Computed values

ordered Zr0.5Ti0.5O2 [P2/c] / DFT (r2SCAN) / volume of the conventional unit cell (12 atoms): 127.2 Å³
Eu2ZnSiP [Cmc21] / PBE+U / volume of the unit cell (Z = 4): 509.2 Å³